Calculated properties

formula & space group & theory & T_c assuming an effective Coulomb repulsion μ* of 0.10 [K] & T_c assuming an effective Coulomb repulsion μ* of 0.16 [K] \\
\hline
CaPt3P & P4/nmm & PBEsol with spin–orbit coupling & 5.6 & 3.4 \\
tetragonal Ba2Sb & I4/mmm & PBEsol with spin–orbit coupling & 3.2 & 1.9 \\
WAl12 & Im-3 & PBEsol with spin–orbit coupling & 0.16 & 0.00 \\
tetragonal IrRhLa2B2N2 & P-4m2 & r2SCAN meta-GGA & 0.00 & 0.00 \\